crystal  symmetry  case  method  remark  γ_surf [J m⁻²]
monoclinic Er2Ga3Pt9  #15  (20-1) slab  r²SCAN  -  1.58
Cu2GeS3  Imm2  (010) surface, ending in CuS over GeS  r²SCAN  -  0.38
monoclinic B2S4Sn  #14  (010) slab, terminated by S over B  r²SCAN  -  0.11
Zr2CO  P4/mmm  (110) surface  r²SCAN  -  1.40
rhombohedral Ag3BiO3  #161  (11-20) slab  r2SCAN+rVV10  -  0.68
orthorhombic Co2Si  -  (100) slab, terminated by Co over Co and Si  r²SCAN  -  2.34
cubic Ca4Ga12Ir  #229  (111) slab  r²SCAN  -  0.89
tetragonal Hf5Pd16ScSi7  #107  (111) slab  r²SCAN  -  1.86
tetragonal Pd9Sb2Zn  #123  (111) slab  r²SCAN  -  1.38
monoclinic N3Ti3Zr  #12  (31-2) slab  r²SCAN  -  1.62
hexagonal GeOsSc  #189  (10-10) slab, 12.0 Å film  PBEsol  -  2.32
tetragonal Si3V5  #140  (100) slab  r²SCAN  -  2.75
monoclinic SeTe2Zn3  #9  (010) slab, 6.3 Å film  PBEsol  -  0.38
AgCuHgSiSe4  I-4  (103) surface  r²SCAN  -  0.34
hexagonal Al2HfPd4Ti  #187  (11-20) slab, 6.3 Å film  PET-MAD-S 1.6 (machine-learned potential)  -  1.88
tetragonal Cd4HgS5  #82  (132) slab  r2SCAN+rVV10  -  0.54
tetragonal Ag2CdSiTe4  #121  (001) slab, terminated by a half-occupied layer of Ag over 2 Te  r2SCAN+rVV10  -  0.34
trigonal P2SrZn2  #164  (01-11) slab  r²SCAN  -  0.48
hexagonal CrN3Sr3  #176  (10-11) slab, no spin  r²SCAN  -  0.82
monoclinic Cu6Sn5  #15  (110) slab  r²SCAN  -  0.82
pyrochlore La2Ti2O7  Fd-3m  (211) surface  r2SCAN+rVV10  -  1.64
tetragonal MoNb4  #87  (101) slab, 8.8 Å film  optB88-vdW  doubtful: it includes the strain energy of another functional's geometry  2.83
orthorhombic MoReS2Te2  #44  (110) slab, 10.0 Å film  PET-OMat-S (machine-learned potential)  -  0.55
rhombohedral CsI5Rb4  #166  (11-20) slab, 10.4 Å film  SG4  doubtful: it includes the strain energy of another functional's geometry  0.14
cubic Ge6Ru7Sc4  #229  (321) slab  LDA  -  2.08
cubic AlMn2V  #225  (111) slab, terminated by a half-occupied layer of V over Mn  r²SCAN  -  2.38
Hf2AlSi  Amm2  (111) surface  r²SCAN  -  1.82
AgC2N3  P21/m  (001) surface  r2SCAN+rVV10  -  0.19
monoclinic CoSi2Y  #11  (111) slab  r²SCAN  -  1.44
rhombohedral KLaS2  #166  (11-20) slab, 12.7 Å film  r2SCAN+D3(BJ)  -  0.86
epsilon-Ag3Sn  Pmmn  (021) surface  r²SCAN  -  0.70
rhombohedral FeMnO6Ti2  #146  (10-14) slab  r²SCAN  -  1.21